First-principles data

Fr2Se3 in Cmc21 by r2SCAN+D3(BJ)-ATM+SOC → volume of the unit cell 791.3 Å³, number of atoms in the cell 20
monoclinic CdAl2Se4 in C2 by r2SCAN → cell volume (14 atoms) 364.7 Å³
orthorhombic MgSnAs2 in Pna21 by PET-MAD-S 1.6 (machine-learned potential) → unit cell volume 445.5 Å³, number of formula units Z 4
hexagonal KSrSb in P63/mmc by MACE-MPA-0 (machine-learned potential) → unit cell volume (6 atoms) 210.5 Å³
D019 YAl3 by r2SCAN → volume of the conventional unit cell (Z = 2) 157.0 Å³
rhombohedral Hg5SeTe4 in R3m by Stillinger-Weber (force field) → cell volume V (hexagonal axes) 975.9 Å³, number of formula units Z 3, volume per atom 32.53 Å³
rhombohedral Hf4C3N in R-3m by PBEsol → conventional cell volume (hexagonal axes, 24 atoms) 289.4 Å³
alpha-cristobalite SiO2 by rigid-ion Morse (force field) → cell volume (Z = 4) 159.4 Å³
Rb4CrAsP2 in I4/m by r2SCAN+rVV10 → cell volume V (Z = 4) 997.4 Å³
CoAgSb6 in R-3 by PBEsol → unit-cell volume (hexagonal axes) 571.6 Å³, number of formula units Z 3, volume per atom 23.82 Å³
orthorhombic TaCoB in Pmmn by r2SCAN → cell volume (30 atoms) 325.2 Å³
monoclinic Ca2NdTaO6 in P21 by r2SCAN → volume of the conventional unit cell 268.6 Å³, number of formula units Z 2